{"formula": "(C6H10O4N2)Cl2", "sg": "P-1", "xc": "r2SCAN+rVV10", "electron effective mass at 10° from the a axis [m0]": 1.3, "electron effective mass at 10° from the normal to the ac plane [m0]": 5.8, "electron effective mass along a direction 9° from the reciprocal axis c* [m0]": 13}
{"formula": "Sc5MnPt6", "sg": "Immm", "xc": "DFT (r2SCAN)", "density of states at the Fermi level [per eV per atom]": 0.49}